Calculated properties

When Sc3Se2S (Immm, #71) (+2% uniaxial strain along [001]) is calculated with hybrid DFT (HSE06), the volume is 19 Å³ per atom.